Simulation summary

Crystal	Space group	experiment	Method	Result
Tl2(SeH)Cl	P21/m	-	r2SCAN+rVV10	E_above_hull 36 meV/atom; E_coh 2.81 eV/atom; ρ 6.74 g/cm³; formation enthalpy with spin-orbit coupling -0.538 eV/atom
AgBC4N4	P-43m	density = 1.964 g/cm³ (cubic, X-ray density)	r2SCAN meta-GGA	E_above_hull 585 meV/atom; E_coh 5.56 eV/atom; ρ 1.95 g/cm³
LaCeH2S2	P-6m2	-	r2SCAN meta-GGA	E_above_hull 1 meV/atom; E_coh 4.89 eV/atom; ρ 5.37 g/cm³
K2TlRuCl6	P-1	-	r2SCAN+rVV10	E_above_hull 47 meV/atom; E_coh 3.35 eV/atom; ρ 3.57 g/cm³; formation enthalpy with spin-orbit coupling -1.460 eV/atom
NpTi2O6	C2/m	-	r2SCAN+U	E_above_hull 0.0 meV/atom; ρ 6.35 g/cm³
BaSbSe2F	P-1	-	r2SCAN+rVV10	E_above_hull 0.0 meV/atom; E_coh 4.20 eV/atom; ρ 5.35 g/cm³; formation enthalpy with spin-orbit coupling -1.939 eV/atom
Na2TlTaO4	I-42m	-	r2SCAN meta-GGA	E_above_hull 83 meV/atom; E_coh 5.15 eV/atom; ρ 6.21 g/cm³; formation enthalpy with spin-orbit coupling -2.185 eV/atom
Cs3Ca2PuO6	C2/m	-	r2SCAN meta-GGA	E_above_hull 29 meV/atom; E_coh 4.74 eV/atom; ρ 6.09 g/cm³; formation enthalpy with spin-orbit coupling -2.565 eV/atom